compound	space group	method	remark	result
Ti3Co5B2	P4/mbm	PBE	-	unit-cell volume 217.0 Å³; number of atoms in the cell 20
Hg2TaS2	R-3m	vdW-DF-cx	-	unit-cell volume (hexagonal axes, 30 atoms) 641.1 Å³; volume per atom 21.37 Å³
Bi4SeTe5	R-3m	optB88-vdW	-	unit-cell volume (hexagonal axes, 30 atoms) 1054 Å³
Co<sub>3</sub>PdTe<sub>8</sub>	C2/m	PET-OMat-S (machine-learned potential)	-	unit-cell volume 570.9 Å³; number of formula units Z 2; volume per atom 23.79 Å³
Al<sub>4</sub>As<sub>3</sub>Sb	Pmm2	r2SCAN+rVV10	-	unit-cell volume 194.0 Å³; number of formula units Z 1
BPt<sub>3</sub>Y	P4mm	PET-OMAD-S (machine-learned potential)	-	unit-cell volume (5 atoms) 77.39 Å³
AuBr<sub>3</sub>Rb	C2/m	r2SCAN+rVV10	-	unit-cell volume (Z = 4) 648.4 Å³; volume per atom 32.42 Å³
FeHCl4	P21/m	r2SCAN+U+rVV10	-	unit-cell volume (Z = 2) 302.0 Å³; volume per atom 25.17 Å³
Cs2LaMg3F12	R-3m	r2SCAN	-	unit-cell volume (hexagonal axes, 54 atoms) 864.5 Å³
GaHf<sub>3</sub>	Pm-3m	r2SCAN	-	unit-cell volume (Z = 1) 79.08 Å³
NbP<sub>2</sub>Se<sub>7</sub>	C2/m	r2SCAN+rVV10	-	unit-cell volume (Z = 4) 1062 Å³
InRb<sub>2</sub>S<sub>4</sub>Sc	P-3m1	LDA	-	unit-cell volume 185.6 Å³; number of formula units Z 1
Lu<sub>2</sub>NbO<sub>7</sub>Ti	Cmcm	PBEsol	-	unit-cell volume (Z = 4) 521.4 Å³; volume per atom 11.85 Å³
tantalum diselenide (TaSe<sub>2</sub>)	Ama2	r2SCAN+rVV10	-	unit-cell volume 1946 Å³; number of formula units Z 28; volume per atom 23.17 Å³
tungsten diphosphide (WP<sub>2</sub>)	I4/mmm	PBE+D3(BJ)	-	unit-cell volume (6 atoms) 79.77 Å³
strontium stannate (SrSnO<sub>3</sub>)	Imma	rigid-ion Morse (force field)	-	unit-cell volume (Z = 4) 267.6 Å³
Ag2CdSiS4	Pmn21	PBE0-1/3	-	unit-cell volume (Z = 2) 358.2 Å³
gamma-germanium(IV) nitride	Fd-3m	PET-OMAD-S (machine-learned potential)	-	unit-cell volume (56 atoms) 556.6 Å³
KNaMg2Sn4O10F2	C2/m	HSE06	-	unit-cell volume (40 atoms) 640.8 Å³
CdI2-type ferrous iodide	-	PBE0	-	unit-cell volume (3 atoms) 109.0 Å³
CaCdO<sub>2</sub>	P4/mmm	SevenNet-l3i5 (machine-learned potential)	-	unit-cell volume (Z = 1) 59.12 Å³; volume per atom 14.78 Å³
HfPt<sub>2</sub>S<sub>8</sub>Sn	P2/m	LDA	doubtful: it relaxed to a cell whose proportions differ from the given one's by over 8%	unit-cell volume (12 atoms) 229.1 Å³
Li8PbO6	R-3	PBEsol	-	unit-cell volume (hexagonal axes) 415.1 Å³; number of formula units Z 3
ordered SnS<sub>1.25</sub>Se<sub>0.75</sub>	R3m	PET-OMAD-S (machine-learned potential)	-	unit-cell volume (hexagonal axes) 868.2 Å³; number of atoms in the cell 36